DFT results

formula	space group	case	theory	remark	result	expt.
AcZnPO	P4/nmm	point defect S$_{P}$, 1-in-8 replacement	SevenNet-0 (machine-learned potential)	-	ΔE$_{sub}$ -0.70 eV	-
Bi2TeS2	R-3m	(0001) surface	r2SCAN+rVV10	-	surface ionisation energy 6.45 eV	-
MnGe2	I4/mcm	-	r2SCAN	-	ε′(633 nm) 5.0; imaginary relative permittivity (2nk) at 633 nm 26	-
Ca4TiN4	P-1	electrons	HSE06 + spin-orbit coupling	-	600 K Seebeck coefficient when doped to 1e+18 carriers per cubic centimeter -504 μV/K; 600 K Seebeck coefficient when doped to 1e+19 carriers per cubic centimeter -308 μV/K; 600 K Seebeck coefficient when doped to 1e+20 carriers per cubic centimeter -134 μV/K; 600 K Seebeck coefficient when doped to 1e+21 carriers per cubic centimeter -44 μV/K	-
V$_{2}$MoTe$_{6}$	C2/m	-2.25% strain applied along the [010] axis	r2SCAN+D3(BJ)	without LO-TO splitting	top zone-centre optical mode 326 cm-1	-
Zr$_{3}$IrCoNiAl$_{3}$	P$\bar{6}$	-	HSE06	doubtful: it relaxed to a cell whose proportions differ from the given one's by over 8%	electronic DOS in a window of about ±0.2 eV centered on the Fermi energy 0.212 states/eV per atom	-
cubic SrS(100) deposited on L-Mg$_{2}$NF(001)	-	-	r2SCAN+rVV10	-	work of separation W$_{sep}$ 0.985 J m⁻²; shortest film–substrate distance 2.69 Å; interface dipole -0.214 eV	-
Th$_{2}$Se$_{5}$	Pbcn	geometry optimized with r2SCAN	DD-r2SCANH with spin-orbit coupling	-	theoretical energy band gap 1.22 eV	-
NbCo$_{2}$B$_{2}$	P2$_{1}$/m	-	r2SCAN	-	Co–B nearest-neighbor distance 1.93 Å; Nb–B nearest-neighbor distance 2.43 Å	-
Ba$_{2}$Pt$_{5}$Ga$_{4}$	Fmmm	-	r2SCAN	-	width of the energy range where the principal components of Re ε differ in sign 0.00 eV; average interband ε₂ between 800 and 2500 nm 50	-
Sc$_{3}$BeB$_{5}$	P$\bar{6}$2m	-	r2SCAN	-	formation energy -0.72 eV atom⁻¹	-
ZnAl$_{2}$O$_{4}$ spinel	Fd$\bar{3}$m	300 K	r2SCAN	-	κ$_{L}$ 29 W m-1 K-1; κ$_{lat}$ without phonon-isotope scattering 30 W m-1 K-1; lattice thermal conductivity at a grain size of 100 nm 15 W m-1 K-1; phonon thermal diffusivity D$_{ph}$ 9.8 mm²/s; C$_{V}$ 2.98 MJ/(m³ K); anharmonic linewidth/frequency (heat-capacity-weighted, %) 0.79	thermal conductivity 27.3 W/(m K) (ceramic, 97.0% dense, xenon flash)
Rb$_{2}$FeSnCl$_{6}$	Immm	-	r2SCAN+U+rVV10	-	energy separation to the next valence band of the same spin 0.38 eV	-
Sr$_{2}$PdAl$_{3}$	P6$_{3}$/mmc	-	r2SCAN	-	bare plasma frequency ω$_{pl}$ 3.62 eV; v$_{F}$,rms 5.22 ×10⁵ m/s; ρ$_{0}$ × λ 20.5 ×10⁻¹⁶ Ω m²; smallest intraband plasma frequency 3.03 eV; max. plasma freq. 3.88 eV; ρλ product along the best axis 17.8 ×10⁻¹⁶ Ω m²	-
Co$_{3}$Ni$_{3}$Pt$_{2}$	R3m	-	r2SCAN	-	cell volume per atom 12.3 Å³ per atom	-
tetragonal AlGaAs$_{2}$(112) [zincblende (110)] deposited on pyrochlore La$_{2}$Zr$_{2}$O$_{7}$(110)	-	-	r2SCAN+rVV10	-	work of separation W$_{sep}$ 0.954 J m⁻²; shortest film–substrate distance 1.77 Å; interface dipole 1.74 eV	-